First-principles data

| Compound | Symmetry | Functional | Remark | Mixing energy relative to Cu2ZnGeS3Te and Cu2ZnGeSe3Te in the Cm structure [meV atom⁻¹] |
|---|---|---|---|---|
| ZnCu2GeSe2STe | No. 1 | WC | doubtful: it includes the strain energy of another functional's geometry | 3.224 |